{"formula": "tetragonal CsTeO4", "sg": "I4_1/amd, tetragonal", "xc": "DFT-PBEsol", "cell volume V [Å³]": 520.1, "number of atoms in the cell": 24, "volume per atom [Å³]": 21.67}
{"formula": "rhombohedral ordered Al0.25Ga0.75H3", "sg": "R-3m, rhombohedral", "xc": "AM05", "cell volume V (hexagonal axes) [Å³]": 598.0, "number of atoms in the cell": 48, "volume per atom [Å³]": 12.46}
{"formula": "monoclinic In2ZnS2Se2", "sg": "C2, monoclinic", "xc": "DFT-r2SCAN", "cell volume V [Å³]": 362.0, "number of formula units Z": 2, "volume per atom [Å³]": 25.86}
{"formula": "tetragonal Cu4Rb2TeS3", "sg": "P4/mmm, tetragonal", "xc": "DFT-r2SCAN", "cell volume V [Å³]": 434.2, "number of formula units Z": 2}
{"formula": "hexagonal AgCaAs", "sg": "P6_3mc, hexagonal", "xc": "SevenNet-l3i5 (machine-learned potential)", "cell volume V [Å³]": 135.6, "number of atoms in the cell": 6}
{"formula": "monoclinic CrAlScFeTe6", "sg": "P2_1/m, monoclinic", "xc": "r²SCAN+rVV10", "cell volume V (20 atoms) [Å³]": 604.2}
{"formula": "Ti5Si", "sg": "Cmmm", "xc": "DFT-HSE06", "cell volume V (12 atoms) [Å³]": 192.7}
{"formula": "Zr3Pb", "sg": "Cmcm", "xc": "DFT-PBEsol", "cell volume V [Å³]": 353.0, "number of atoms in the cell": 16}
{"formula": "Mg2SnZnO4", "sg": "Pmm2", "xc": "vdW-DF-cx", "cell volume V (8 atoms) [Å³]": 96.58}
{"formula": "tetragonal WHfO5", "sg": "I4mm, tetragonal", "xc": "DFT-PBEsol", "cell volume V (14 atoms) [Å³]": 269.7, "volume per atom [Å³]": 19.26}
{"formula": "orthorhombic ZnGeO3", "sg": "Amm2, orthorhombic", "xc": "MACE-MPA-0+D3(BJ) (machine-learned potential)", "cell volume V [Å³]": 145.5, "number of atoms in the cell": 10}
{"formula": "monoclinic C12Cl8N4Se2", "sg": "C2/m, monoclinic", "xc": "r²SCAN+D3(BJ)", "cell volume V (Z = 2) [Å³]": 903.3}
{"formula": "monoclinic V2CaO6", "sg": "P2/c, monoclinic", "xc": "r²SCAN+U", "cell volume V (Z = 4) [Å³]": 540.7}
{"formula": "antifluorite Rb2S", "sg": "Fm-3m, cubic", "xc": "DFT-PBE", "cell volume V (12 atoms) [Å³]": 480.1}
{"formula": "delafossite CuGaO2", "sg": "R-3m", "xc": "r²SCAN+U", "cell volume V (hexagonal axes, Z = 3) [Å³]": 131.0}
{"formula": "orthorhombic AuSbO4", "sg": "Cmmm, orthorhombic", "xc": "r²SCAN+rVV10", "cell volume V (Z = 2) [Å³]": 165.0}